Crystal  Symmetry  Case  Functional  Result
K2Co(H2P2O7)2·2H2O  P-1  at T = 300 K  r2SCAN+U  cubic anharmonic force as a percentage of the harmonic force at classical thermal displacements 16
Co3B7O13I  R3c  at 600 K  r2SCAN+U  cubic anharmonic force as a percentage of the harmonic force at classical thermal displacements 14; 100 × τ_4ph⁻¹/τ_total⁻¹ for heat-carrying modes 11; percentage contribution of tunneling to thermal conductivity 29
PrVO4  I41/amd  at T = 600 K  DFT-r2SCAN  cubic anharmonic force as a percentage of the harmonic force at classical thermal displacements 20; 100 × τ_4ph⁻¹/τ_total⁻¹ for heat-carrying modes 14; percentage contribution of tunneling to thermal conductivity 9
YPS4  P-1  at T = 300 K  r2SCAN+rVV10  cubic anharmonic force as a percentage of the harmonic force at classical thermal displacements 16; 100 × τ_4ph⁻¹/τ_total⁻¹ for heat-carrying modes 7; percentage contribution of tunneling to thermal conductivity 5
CuGaAlO4  P4122  at T = 300 K  DFT-r2SCAN  cubic anharmonic force as a percentage of the harmonic force at classical thermal displacements 15; 100 × τ_4ph⁻¹/τ_total⁻¹ for heat-carrying modes 4; percentage contribution of tunneling to thermal conductivity 4
Cu2MnInS4  I-42m  at T = 300 K  DFT-r2SCAN  cubic anharmonic force as a percentage of the harmonic force at classical thermal displacements 23; 100 × τ_4ph⁻¹/τ_total⁻¹ for heat-carrying modes 21; percentage contribution of tunneling to thermal conductivity 1
SbSe2  C2/m  at T = 300 K  r2SCAN+rVV10  cubic anharmonic force as a percentage of the harmonic force at classical thermal displacements 18; 100 × τ_4ph⁻¹/τ_total⁻¹ for heat-carrying modes 11; percentage contribution of tunneling to thermal conductivity 9
NiSeO3  Pnma  at T = 600 K  r2SCAN+U  cubic anharmonic force as a percentage of the harmonic force at classical thermal displacements 20; 100 × τ_4ph⁻¹/τ_total⁻¹ for heat-carrying modes 8; percentage contribution of tunneling to thermal conductivity 15
Si2BAs  I-42d  at T = 600 K  DFT-r2SCAN  cubic anharmonic force as a percentage of the harmonic force at classical thermal displacements 18; 100 × τ_4ph⁻¹/τ_total⁻¹ for heat-carrying modes 10; percentage contribution of tunneling to thermal conductivity 1
Cu3N  Pm-3m  at T = 300 K  DFT-r2SCAN  cubic anharmonic force as a percentage of the harmonic force at classical thermal displacements 21; 100 × τ_4ph⁻¹/τ_total⁻¹ for heat-carrying modes 22; percentage contribution of tunneling to thermal conductivity 2
CdBeS2  P-4m2  at 600 K  DFT-r2SCAN  cubic anharmonic force as a percentage of the harmonic force at classical thermal displacements 26; 100 × τ_4ph⁻¹/τ_total⁻¹ for heat-carrying modes 16; percentage contribution of tunneling to thermal conductivity 3
PdPt4S8  R-3m  at T = 600 K  DFT-r2SCAN  cubic anharmonic force as a percentage of the harmonic force at classical thermal displacements 22; 100 × τ_4ph⁻¹/τ_total⁻¹ for heat-carrying modes 26; percentage contribution of tunneling to thermal conductivity 24